Calculated properties

Within r2SCAN, LaNiCu<sub>4</sub> intermetallic in P-6m2 is found to have a DOS(E<sub>F</sub>) of 0.47 per eV per atom.

Within r2SCAN, Mg<sub>8</sub>CuGa<sub>2</sub> intermetallic in C2/m is found to have an optical absorption per unit volume of a small spherical particle in water between 400 and 700 nm of 7.9 μm²/μm³ and an optical absorption per unit volume of a small spherical particle in water between 700 and 1350 nm of 2.7 μm²/μm³.

the silver gold aluminum oxide AgAuAl<sub>2</sub>O<sub>4</sub> in P-6m2 was studied in r2SCAN, where its Raman shift of the strongest line equals 713 cm^-1, its area percentage of the strongest Raman peak equals 82, its absolute Raman efficiency of the dominant peak equals 610 ×10⁻⁹ per cm per sr, its combined scattering efficiency of all Raman-active modes equals 750 ×10⁻⁹ per cm per sr and its mean ε<sub>∞</sub> equals 6.47.

Interstitial Ge in TiGeO4 in P21/c was studied in r2SCAN with HSE06 band edges (remark: further charges may be stable), where its (3+/4+) CTL above the VBM equals 2.94 eV and its (3+/4+) CTL below the CBM equals 0.28 eV.

Within r2SCAN, LiMg<sub>2</sub>SbP in Cmcm (wavelength: 1064, thickness: 10) is found to have a redness (a*) of 20, a yellowness (b*) of 7, a C* of 21, a flat-surface absorptance averaged over the solar spectrum of 59 %, a daylight transmittance at a film thickness of 10 nm of 84 % and an energy width of the hyperbolic regime of 1.86 eV.

Within r2SCAN+rVV10, calcium sulfide (100) (Fm-3m) on a barium trisulfide (100) (P-42<sub>1</sub>m) substrate is found to have a work per unit area to separate the interface into two free surfaces of 0.509 J/m2, a shortest interatomic distance across the interface of 2.73 angstrom and an interfacial dipole shift of -0.552 eV.

Within r2SCAN+rVV10, the sodium protactinium plutonium telluride Na<sub>2</sub>PaPuTe<sub>4</sub> in P2/m is found to have a volume per atom of 32 Å^3/atom.

Within r2SCAN, at 300 K with vibrations, the strontium yttrium aluminum oxide Sr<sub>6</sub>Y<sub>2</sub>Al<sub>4</sub>O<sub>15</sub> in C2 is found to have a r2SCAN volume at 300 K including vibrational effects of 14.55 Å^3/atom.